DFT results

crystal & space group & functional & remark & result \\
\hline
HfAu$_2$Zn & P4/mmm, no. 123 & r2SCAN meta-GGA & - & ΔH$_f$ -0.40 eV per atom \\
Y2Au4Zn3In & P-4m2 & r2SCAN meta-GGA & - & width of the hyperbolic region 0.00 eV; average interband ε₂ between 800 and 2500 nm 39 \\
Zr$_4$B$_2$SbS & P$\bar{6}$m2, no. 187 & DFT (PBEsol) & - & incompressibility 140 GPa \\
Hg(AsF$_6$)F & P2$_1$/c, no. 14 & HSE06 hybrid DFT & - & calculated E$_{gap}$ 4.59 eV \\
Ni3Ir & Imm2 & r2SCAN meta-GGA & - & imaginary part of the interband dielectric function at 0.5 eV 130; imaginary part of the interband dielectric function at 0.75 eV 81; imaginary part of the interband dielectric function at 1 eV 62; imaginary part of the interband dielectric function at 1.25 eV 52; imaginary part of the interband dielectric function at 1.5 eV 45; imaginary part of the interband dielectric function at 2 eV 29 \\
Zn8TeSe7 & F-43m & r²SCAN+rVV10 & - & E$_b$ (hydrogenic donor) 19.8 meV; effective Bohr radius of a hydrogenic donor 38.0 Å; effective static dielectric constant seen by a point charge 9.5 \\
V$_2$P$_4$S$_{13}$ & P$\bar{1}$, no. 2 & r²SCAN+rVV10 & - & lattice vibrational free energy at 50 K 51 meV/atom; lattice vibrational free energy at 100 K 49 meV/atom; lattice vibrational free energy at 200 K 35 meV/atom; lattice vibrational free energy at 298 K 13 meV/atom; lattice vibrational free energy at 600 K -94 meV/atom; lattice vibrational free energy at 1000 K -293 meV/atom \\
Hf$_2$Ni$_6$Ga & P$\bar{3}$m1, no. 164 & r2SCAN meta-GGA & - & Drude plasma frequency 3.45 eV; root-mean-square Fermi velocity 3.52 ×10⁵ m/s; product of resistivity and mean free path 16.0 ×10⁻¹⁶ Ω m²; lowest plasma frequency ω$_p$ 3.04 eV; ω$_p$,max 4.15 eV; best-axis ρλ 12.2 ×10⁻¹⁶ Ω m² \\
Li2ZnSi & F-43m & r2SCAN meta-GGA & - & ΔH$_f$ -0.31 eV per atom \\
Sr$_2$ScAu$_4$Ga$_3$ & P$\bar{4}$m2, no. 115 & r2SCAN meta-GGA & - & optical reflectivity R at 450 nm 61 %; optical reflectivity R at 550 nm 58 %; optical reflectivity R at 633 nm 63 %; optical reflectivity R at 650 nm 64 % \\
V$_2$Se$_3$S & Pm, no. 6 & r²SCAN + SOC & - & μ₀M_spin 0.22 T \\
amorphous Al71Mg29 oxide & - & r²SCAN+rVV10 & a learned potential made the glass & harmonic c$_V$ at 500 K 1.03 J/g·K; harmonic c$_V$ at 600 K 1.09 J/g·K \\
K17Fe5O16 & Cm & r²SCAN+U shifted to the HSE06 gap & - & n$_∞$ 1.72; optical permittivity ε$_{opt}$ 2.97; n at 589 nm 1.77; long-wavelength Δn 0.014; refractive-index anisotropy at 589 nm 0.015; reciprocal dispersive power 21 \\
Pd$_2$AgSb & Fm$\bar{3}$m, no. 225 & r2SCAN meta-GGA & - & mean atomic volume 17.1 A^3/atom \\
LaZrTe$_3$ & C2/m, no. 12 & r²SCAN+rVV10 & - & NN Zr–Te separation 2.90 Å; NN La–Te separation 3.15 Å \\
La2ZnIrO6 & R-3 & r2SCAN meta-GGA & - & principal EFG component V$_{zz}$ at the La site 11.0 ×10²¹ V/m²; EFG asymmetry parameter η at the La site 0.34; magnitude of the La quadrupole coupling constant 54.9 MHz; highest La NQR frequency 11.6 MHz; principal EFG component V$_{zz}$ at the Zn site 1.88 ×10²¹ V/m²; EFG asymmetry parameter η at the Zn site 0.25 \\